DFT results

formula  symmetry  functional  conventional cell volume (Z = 1) [Å³]
Na2YScS4  P-3m1  MS-PBEl  177.2